[r2SCAN+rVV10] La4NSe2S (space group P2/m): daylight transmittance of a 10 nm film = 82 %, width of the photon-energy range with hyperbolic dispersion = 0.00 eV, average interband ε₂ between 800 and 2500 nm = 24
[r²SCAN] LaMg5P4 (space group P-3m1): daylight transmittance of a 10 nm film = 68 %, width of the photon-energy range with hyperbolic dispersion = 0.67 eV, average interband ε₂ between 800 and 2500 nm = 1.8
[r2SCAN+rVV10] Cs2InMgSb2 (space group Ibam): daylight transmittance of a 10 nm film = 44 %, width of the photon-energy range with hyperbolic dispersion = 0.46 eV, average interband ε₂ between 800 and 2500 nm = 3.1
[r²SCAN] CaNiP2 (space group I-4m2): daylight transmittance of a 10 nm film = 52 %, width of the photon-energy range with hyperbolic dispersion = 0.00 eV, average interband ε₂ between 800 and 2500 nm = 20